| Crystal | Space group | Theory | Largest spin polarisation along any direction of a current that phonons alone scatter [%] | Size of the mean spin polarisation of a current that phonons alone scatter [%] | Phonon-limited resistivity at 300 K along the best direction [μΩ cm] |
|---|---|---|---|---|---|
| Fe3GaGe2 | P6/mmm | DFT-PBEsol | 0.00 | 0.00 | 17.39 |